## PtGaO4 [I41md], at 600 K
r2SCAN results
frequency below which heat is carried in 100 nm grains (50%): 105 cm-1
frequency below which heat is carried in 100 nm grains (90%): 205 cm-1

## MgHg3Se4 [P-43m], Mg vacancy, in the growth that favours it most
r2SCAN+rVV10 with HSE06 band edges results
remark: further charges may be stable
formation energy with Fermi level in mid gap: 1.38 eV

## rhombohedral La2H4Se [No. 166]
r2SCAN results
energy above hull: 0.0 meV/atom
cohesive energy: 3.98 eV/atom
density: 5.55 g/cm³

## orthorhombic ordered SrIn0.75Ga0.25 [No. 25]
r2SCAN results
width of hyperbolic range: 0.92 eV
mean interband ε2 from 800 to 2500 nm: 18

## orthorhombic Hf2Rh5Sb [No. 55]
r2SCAN results
colour CIELAB (L*): 78
colour CIELAB (a*): 0.00
colour CIELAB (b*): 1
colour CIELAB (C*): 1

## AgGa2Al2 [R-3m]
r2SCAN results
permittivity at 633 nm (ε1): -53
permittivity at 633 nm (ε2): 24

## Ba3Mo2O2(PO4)4 [P-1]
r2SCAN+U results
energy above hull: 0.0 meV/atom
density: 4.29 g/cm³

## Hg0.879Pb0.121Te [No. 216], configurationally random alloy
r2SCAN+rVV10 results
remark: The cell didn't keep the structure that is given, since its atoms moved up to 1.2 Å from their sites and it was strained by 5%, so its values are those of a distorted form; The semilocal gap was 0.21 eV narrower at other k-points than at the end members' valleys, so the gap is too wide by about that
mixing energy: 5.1 meV/atom
interaction parameter: 0.096 eV per shared site
density: 7.94 g/cm³
volume above Vegard's law: -4.3 %